Compound; Symmetry; System; Functional; Remark; Result; experimental value
NbS4; C2/c; N on S's site, site 8f at 0.23 0.31 0.76; r²SCAN+rVV10 with HSE06 band edges; -; "number of unpaired electrons per defect of charge +1 0.00; number of unpaired electrons per defect of charge 0 1; number of unpaired electrons per defect of charge -1 0.00"; -
Co (0001) deposited on LaGaO3 (120) (orthorhombic perovskite type); -; -; r²SCAN+rVV10 with HSE06 band edges; the interface didn't stay intact; electron injection barrier 2.23 eV; -
wurtzite BeSe; P6_3mc, No. 186; (11-20) in-plane biaxial strain of +3%; mBEEF; -; calculated lowest direct bandgap 4.513 eV; unstrained BeSe (zincblende, F-43m): smallest direct gap = 5.5 eV (direct gap at zone centre)
Li2MgZnN2; R3m; -; r²SCAN+D4; -; "lowest optical phonon frequency at Γ (imaginary shown as negative) 205.4 1/cm; mean high-frequency relative permittivity 5.272; mean long-wavelength refractive index 2.296"; -
Mg3HfPd4; P4/mmm; -; mBEEF; -; average volume per atom 16.2 Å3/atom; -
La3Au4Si2; C2/m; -; r2SCAN meta-GGA; -; 46 component of the elastic stiffness tensor in Voigt notation -4.4 GPa; -
Mg3ZnO4; Pm-3m, No. 221; point defect O_{i}; HSE06 hybrid DFT; further charges may be stable; "charge-state transition level (2-/0) referenced to the VBM 3.73 eV; charge-state transition level (2-/0) under the CBM 0.47 eV"; -
K8I3BrCl4; R-3m; -; r²SCAN+rVV10 shifted to the HSE06 gap; -; "optical absorption edge at 1 μm⁻¹ (direct transitions only) 5.11 eV; calculated optical absorption onset relative to E_g 0.08 eV; optical absorption edge at 10 μm⁻¹ (direct transitions only) 6.41 eV; 589 nm absorption coefficient due to k-conserving transitions 0.00 per μm; η_max of an ideal 0.5 μm thick solar cell (direct transitions only) 0.0 %"; -
BaSiF6(1 1 0) slab; Fm-3m, No. 225; film thickness 12.1 Å; r²SCAN+D4+SOC; -; calculated lowest direct bandgap 6.060 eV; -
Mn3Pd12Te; P4/mmm, No. 123; -; r2SCAN meta-GGA; -; "3d-projected electron count per Mn site in the occupied bands 5.4; centre of gravity of the occupied Mn 3d states with respect to the Fermi energy -2.92 eV; 4d-projected electron count per Pd site in the occupied bands 9.4; centre of gravity of the occupied Pd 4d states with respect to the Fermi energy -2.70 eV; 5s-projected electron count per Te site in the occupied bands 1.8; centre of gravity of the occupied Te 5s states with respect to the Fermi energy -12.39 eV"; -
InAl3O6; R3, No. 146; -; r2SCAN meta-GGA; -; average volume per atom 9.4 Å3/atom; -
serrabrancaite (MnPO4·H2O); -; -; r²SCAN+U; -; "Pugh's ratio B/G 1.77; longitudinal wave velocity 6.32 km s⁻¹; speed of sound (transverse waves) 3.59 km s⁻¹; mean sound speed 3.99 km s⁻¹; Debye temp. 553 K; theoretical minimum κ_L 1.6 W/mK"; -
CaCu5-type LaNi5; -; -; vdW-DF-cx; -; magnetic moment per atom 0.22 μ_B/atom; -
PdPuCl6; C2/m, No. 12; -; HSE06 hybrid DFT; -; calculated minimum vertical gap between the valence and conduction bands 1.99 eV; -
HfZrO4; I4_1md, No. 109; -; r2SCAN meta-GGA; -; "percent change in lattice parameter a per 1% change in volume 0.40; percent change in lattice parameter c per 1% change in volume 0.20"; -
monolayer MoSSe (Se side down) on Co(0001); -; -; r²SCAN+rVV10 with HSE06 band edges; this method failed a lab check: a barrier's change between two contacts, against spectra; "electron injection barrier 0.813 eV; hole injection barrier 1.13 eV"; -